Simulation summary

We ran r2SCAN on V2Ni3Pd4 (C2/m) and found that its magnetic moment is 0.0 μB/atom.